compound, space group, theory, result
RuLi2Br6, R-3, r2SCAN+rVV10, "unit cell volume (hexagonal axes, 27 atoms) 660.6 Å³; volume per atom 24.47 Å³"
SnZrSr2O6, Pmm2, PBEsol, unit cell volume 137.9 Å³; number of atoms in the cell 10; volume per atom 13.79 Å³
Sn5AuP4, I4/mmm, PET-MAD-S 1.6 (machine-learned potential), unit cell volume 435.6 Å³; number of atoms in the cell 20; volume per atom 21.78 Å³
HfHgLaAs3, P21/m, HISS, unit cell volume 281.0 Å³; number of atoms in the cell 12
InBiS3, P21/m, PET-OMat-S (machine-learned potential), unit cell volume 265.2 Å³; number of formula units Z 2; volume per atom 26.52 Å³
baddeleyite-type TiO2, P21/c, mBEEF, unit cell volume 116.4 Å³; number of atoms in the cell 12
TaNi5, P2/m, AM05, unit cell volume (6 atoms) 67.81 Å³
Au, Fm-3m, r2SCAN, unit cell volume (4 atoms) 70.20 Å³
GaAlIn2N3As, Cm, r2SCAN, unit cell volume 247.2 Å³; number of formula units Z 2
MgBeGe2As4, I-4, HSE06, unit cell volume 354.6 Å³; number of formula units Z 2
Ir7Ti, Fm-3m, r2SCAN, unit cell volume 455.2 Å³; number of formula units Z 4
Co5Ag3, Pmm2, MACE-MPA-0 (machine-learned potential), unit cell volume 109.7 Å³; number of atoms in the cell 8